formula; symmetry; case; method; result
NaYbCu2F8; I422; -; r²SCAN+U; "magnetic moment on the ytterbium atom -0.96 Bohr magnetons; magnetic moment on the copper atom 0.80 Bohr magnetons; magnetic moment on the fluorine atom 0.04 Bohr magnetons"
Sr2Cu4Ga3Al; P-4m2; -; r²SCAN; "unscreened plasma energy of the conduction electrons 5.28 eV; smallest principal Drude plasma energy ħω_p 3.95 eV; lowest plasmon energy ħω_pl 12.75 eV; −Re(ε)/Im(ε) at a wavelength of 633 nm 0.97; solar absorptance at zero transmittance 30 %; visible light transmittance of a 10 nm film 34 %"
Mg₁₄AgAl; No. 123; -; r²SCAN; DOS at EF 0.37 per eV per atom
Sc3S4; C2/m; -; GGA-PBEsol; E_form -2.03 eV per atom
MnTcO4F; C2/m; -; r²SCAN+U; "effective mass of holes at an angle of 2° to [101] 1.1 m_e; effective mass of holes at an angle of 7° to [10−1] 23 m_e"
LaMgAgAu; No. 216; -; r²SCAN; "ε2^inter(3 eV) 7.4; ε2^inter(5 eV) 6.1"
MgAg₂Ga; No. 225; (110) surface, top layer MgAg₂Ga, then MgAg₂Ga; r²SCAN; surface energy per unit area 0.81 J m⁻²
Ta₃GaB₂; No. 194; -; r²SCAN; calculated Eg (with SOC) 0.00 eV